Ba2TcH7 in Cm by DFT-PBEsol → shortest distance from H to its first shell of neighbours 1.665 Å, longest distance from H to its first shell of neighbours 1.970 Å